DFT results

formula; space group; system; method; remark; result
Cr3GaC2; P63/mmc, hexagonal; -; r2SCAN; -; "unscreened Drude plasma energy 3.28 eV; lowest of the three principal unscreened plasma energies 2.36 eV; lowest volume plasmon energy E_p 12.92 eV; solar-weighted absorptance of an optically thick sample 47 %; VLT (10 nm film) 26 %; width of the energy range where the principal components of Re ε differ in sign 0.00 eV"
Co3Fe; Pmmn, orthorhombic; -; r2SCAN; -; calculated band-gap energy 0.00 eV
BeS3; I-43m, cubic; -; HSE06; -; net magnetization 0.00 μB/atom
La2CuO4; Cmce; -1.5% biaxial strain in the (001) plane; PBEsol+DMFT; -; "largest long-lived d-shell local moment in the paramagnetic state 0.798 Bohr magnetons; largest instantaneous d-electron local moment 0.921 Bohr magnetons"
InVO4; C2/m; -; HSE06; -; "ε_∞ 4.62; index of refraction (n) 2.15; double refraction 0.376; reflectance in the transparent region below the gap 0.133; electronic dipole polarizability 10.3 Å³ per formula unit"
PuSe2I2; P-1, triclinic; -; r2SCAN+rVV10; -; "in-plane conduction-band effective mass 19 m₀; DOS effective mass m_d* of the conduction band 15 m₀; CB effective density of states at 300 K 1.4e+21 cm^-3; energy offset of the next same-spin conduction band 0.01 eV; hole eff. mass 9.3 m₀; hole eff. mass (in-plane) 7.8 m₀"
TiNb14Al; P4/mmm; -; r2SCAN; metallic, and in good metals electrons carry most of the heat; "Pugh ratio (K/G) 5.25; speed of longitudinal sound waves 5.10 km s⁻¹; transverse speed of sound 1.99 km s⁻¹; average sound velocity 2.25 km s⁻¹; Debye temperature (Θ_D) 256 K; theoretical minimum κ_L 0.74 W/mK"
Sr3MoN4; C2/c, monoclinic; (100) surface plane; r2SCAN; -; surface energy γ 0.95 J/m^2
TiFe3Co4; Pmmm, orthorhombic; -; r2SCAN; -; "interband contribution to ε_2 at 3 eV 24; interband contribution to ε_2 at 5 eV 5.6"
L21 ErCu2In; -; -; PBEsol; 4f moments left out; net magnetization 0.00 μB/atom
SrCa2PbS4; Imma, orthorhombic; -; r2SCAN+rVV10; -; "hole effective mass along the b axis 0.50 m₀; effective mass of holes in the a direction 0.81 m₀; c-axis hole effective mass 11 m₀"
CsK2; Fd-3m, cubic; (311) surface plane; RPBE; -; surface energy γ 0.08 J/m^2
K2LiTlSb2; Ibam, orthorhombic; Sb-121 Mossbauer data; r2SCAN+rVV10; -; "isomer shift at Sb nuclei (InSb standard) 0.18 mm/s; Sb quadrupole coupling constant 12.64 mm/s; electric field gradient V_zz at Sb -28.8 ×10²¹ V/m²; asymmetry parameter of the electric field gradient at Sb 0.21"
NbIr3; Pm-3m; +2.25% biaxial strain in the (001) plane, other dimensions held; r2SCAN; doubtful: differences from other cells or methods may come from unequal k-meshes, smearings or other settings; lowest Γ-point phonon frequency excluding acoustic modes (imaginary reported as negative) 113.3 cm^-1
Ta2Fe3Pt; P63/mmc, hexagonal; -; r2SCAN; -; DOS at E_F 0.97 per eV per atom
paracelsian (barium aluminum silicate); -; (011) surface plane; r2SCAN; -; surface energy γ 1.17 J/m^2
Li5CrF8; Cmmm; -; r2SCAN+U; -; "m_e* along c 8.5 m₀; electron mass parallel to the a-axis 9.9 m₀; effective mass of electrons along the crystallographic b axis 16 m₀"
SrCaMgSbP; Cmc21, orthorhombic; -; r2SCAN with spin–orbit coupling; The undoped crystal's own electrons and holes change the coefficient by 10 μV/K or more up to 10¹⁸ per cm³ at 900 K, and the second set's often at heavier doping and lower temperature too. Those values hang on the gap, and on giving electrons and holes the same relaxation time. r2SCAN usually makes a gap too narrow. HSE06 gives these bands a gap of 1.39 eV; "Seebeck coefficient at zero doping and T = 600 K -310 uV/K; Seebeck coefficient at zero doping and T = 900 K -217 uV/K"
Fd-3m YNi2(100) on Pm-3m NdHg(110); -; -; r2SCAN+rVV10; -; "work of separation W_sep 2.45 J/m^2; minimum distance across the interface d_min 2.55 Å; work function difference (YNi2 minus NdHg) 0.450 eV"
VTaMnGe; F-43m; -; RPA@PBEsol; doubtful: it includes the strain energy of another functional's geometry; enthalpy of formation 0.03 eV/atom
AlBN2; P-4m2, tetragonal; at 2 GPa; r2SCAN; -; (V − V_0)/V_0 -0.706 %
LaFe2Ga2C; P4/mmm, tetragonal; -; r2SCAN; -; "per-atom electron population of the occupied La(5d) states 2.3; barycentre of the filled part of the La 5d band referenced to the Fermi energy -2.88 eV; per-atom electron population of the occupied La(4f) states 0.2; barycentre of the filled part of the La 4f band referenced to the Fermi energy -1.84 eV; per-atom electron population of the occupied Fe(3d) states 6.7; barycentre of the filled part of the Fe 3d band referenced to the Fermi energy -2.67 eV"
MnNi4Al2Ge; R-3m, rhombohedral; (01-15) surface plane; r2SCAN; -; surface energy γ 1.59 J/m^2
Co3GaAl2In; C2/m, monoclinic; -4.5% biaxial strain in the (001) plane; SCAN+rVV10; -; net magnetization 0.17 μB/atom
LaPd4In2Al; R-3m, rhombohedral; -; r2SCAN; -; "⟨q_Bader⟩(La) 1.60 e; ⟨q_Bader⟩(Pd) -1.03 e; ⟨q_Bader⟩(In) 0.44 e; ⟨q_Bader⟩(Al) 1.66 e"
Rh2Al2Sn; P-3m1; -; r2SCAN; -; mean atomic volume 16.7 Å³ per atom
quartz (silicon(IV) oxide); P3221, trigonal; N_O-C_O complex; HSE06; "C_O–N_O(+3) may not be converged; the host may rearrange around C_O–N_O(+3)"; binding energy E_b for (C_O–N_O)⁺³ formed from C_O⁺² + N_O⁺¹ (isolated defects minus complex) 3.10 eV
Mg2ZrPd3; P4/mmm, tetragonal; -; r2SCAN; -; enthalpy of formation -0.69 eV/atom
NdFeO3; Pnma; (001) surface, ending in 2 O over O, from the bulk band edges; HSE06; 4f levels left out; valence band maximum below the vacuum level 6.46 eV
Mg2Co3Sn; R-3m, rhombohedral; -; r2SCAN; -; "L* 79; CIELAB red-green coordinate a* 1; b* 3; chroma (C*_ab) 3"
YMgInS4; Imma, orthorhombic; Zn_In; r2SCAN with HSE06 band edges; -; "number of unpaired spins in charge state +1 0.00; number of unpaired spins in charge state 0 1; number of unpaired spins in charge state -1 0.00"
stillwellite-type LaSiBO5; P31, trigonal; Be_B; HSE06; -; "(+1/0) defect level above the top of the valence band 0.92 eV; (+1/0) defect level below the bottom of the conduction band 6.25 eV; (0/-1) defect level above the top of the valence band 0.95 eV; (0/-1) defect level below the bottom of the conduction band 6.22 eV"